Simulation summary

With r2SCAN+D3(BJ), we obtain for Hf2NbS3Te3 (P3m1) a unit cell volume (9 atoms) of 224.5 Å³. With EAM (force field), we obtain for Fe5Co4Pd (P4/mmm) (remark: doubtful: it relaxed to a cell whose proportions differ from the given one's by over 8%) a unit-cell volume of 117.0 Å³ and a number of atoms in the cell of 10. Calculations on GeTaTe6 (C2/m) with r2SCAN+rVV10 yield a conventional cell volume (Z = 4) of 935.0 Å³. With DFT-PBEsol, we obtain for TaTi2C2N (P3m1) a unit cell volume (Z = 1) of 60.72 Å³. With SCAN+rVV10, we obtain for MgTl2SiS4 (I-42m) a unit-cell volume of 377.0 Å³ and a number of formula units Z of 2. Calculations on ordered Mg0.5Cd0.5B2 (Fmmm) with DFT (r2SCAN) yield a unit cell volume (96 atoms) of 990.4 Å³. Calculations on Ir3Si (I4/mcm) with DFT (r2SCAN) yield a cell volume V (Z = 4) of 219.4 Å³. With DFT (r2SCAN), we obtain for MgZnTiO4 (Imma) a unit cell volume (28 atoms) of 297.6 Å³ and a volume per atom of 10.63 Å³. With MACE-MPA-0 (machine-learned potential), we obtain for LaRh (P21/m) a unit cell volume of 96.14 Å³ and a number of formula units Z of 2. Calculations on CuAl2-type dichromium boride with r2SCAN-L yield a volume of the conventional unit cell of 110.8 Å³, a number of atoms in the cell of 12 and a volume per atom of 9.233 Å³. Calculations on Sr2LuWO6 (C2/m) with hybrid DFT (HSE06) yield a cell volume V of 271.7 Å³ and a number of formula units Z of 2. With DFT (r2SCAN), we obtain for Ti6BGa2 (P-62m) a cell volume V of 137.1 Å³ and a number of formula units Z of 1. Calculations on Cs2CrF2I4 (I4/mmm) with PET-OMat-S (machine-learned potential) yield a unit cell volume (Z = 2) of 714.3 Å³ and a volume per atom of 39.69 Å³. With rev-vdW-DF2, we obtain for barium ditelluride (BaTe2) (I4/mcm) a unit cell volume (Z = 4) of 459.7 Å³ and a volume per atom of 38.31 Å³. With sX-LDA, we obtain for I3F (Cmc21) a volume of the conventional unit cell of 546.5 Å³ and a number of formula units Z of 4. With DFT (r2SCAN), we obtain for ordered BaHf0.5Zr0.5S3 (P2_1/c) a unit cell volume of 496.7 Å³ and a number of atoms in the cell of 20. Calculations on AgZn2GaO4 (I-42m) with SevenNet-0 (machine-learned potential) yield a volume of the conventional unit cell of 211.3 Å³ and a number of atoms in the cell of 16. Calculations on TaZnSi2 (P4/mmm) with r2SCAN+rVV10 yield a volume of the unit cell of 58.13 Å³, a number of formula units Z of 1 and a volume per atom of 14.53 Å³. With DFT (r2SCAN), we obtain for W2Ti (Cmmm) a volume of the conventional unit cell of 190.1 Å³ and a number of formula units Z of 4. With PET-OMat-S (machine-learned potential), we obtain for Na3Ba3As2Bi (P-62m) a unit-cell volume (Z = 1) of 297.0 Å³. With r2SCAN+D3(BJ), we obtain for TaNb5C3S6 (Cm) a cell volume of 474.8 Å³ and a number of formula units Z of 2. Calculations on L10 CoNi with DFT (r2SCAN) yield a volume of the conventional unit cell (2 atoms) of 21.26 Å³. With SevenNet-0 (machine-learned potential), we obtain for Ge4CSi3 (P3m1) (remark: doubtful: it relaxed to a cell whose proportions differ from the given one's by over 8%) a unit cell volume (8 atoms) of 149.6 Å³. Calculations on Sc3ZnAl3Ge2 (P-62m) with MACE-MPA-0 (machine-learned potential) yield a unit cell volume of 159.3 Å³ and a number of atoms in the cell of 9. With SCAN, we obtain for platinum manganese (MnPt) (P4/mmm) a volume of the unit cell of 28.58 Å³ and a number of formula units Z of 1. Calculations on LiTa2N3 (P63/mcm) with DFT (r2SCAN) yield a unit cell volume of 241.9 Å³ and a number of atoms in the cell of 24. With DFT (r2SCAN), we obtain for MgSc2O4 (Fd-3m) a unit-cell volume of 669.2 Å³ and a number of formula units Z of 8. With DFT (r2SCAN), we obtain for copper diphosphide (CuP2) (P2_1/c) a unit cell volume (12 atoms) of 192.1 Å³ and a volume per atom of 16.01 Å³. Calculations on ordered CuIn0.5Al0.5SeS (P1) with DFT (r2SCAN) yield a unit-cell volume (8 atoms) of 170.2 Å³ and a volume per atom of 21.28 Å³. Calculations on CsCl-type calcium oxide with DFT (r2SCAN) yield a conventional cell volume (2 atoms) of 24.68 Å³. Calculations on Sr6Mg20In3 (R-3m) with DFT (r2SCAN) yield a unit cell volume (hexagonal axes) of 2417 Å³ and a number of formula units Z of 3. Calculations on Na3Y3TcO8 (R-3m) with DFT (r2SCAN) yield a unit cell volume (hexagonal axes, 45 atoms) of 630.5 Å³ and a volume per atom of 14.01 Å³.